Computed values

Ir₂PuSi₂ (No. 129), [110] axis strained uniaxially by +2.25% by MACE-MPA-0 (machine-learned potential) (remark: not the ground state) -> E_strained − E_unstrained 2.623 meV per atom, tension-positive uniaxial stress 2.105 GPa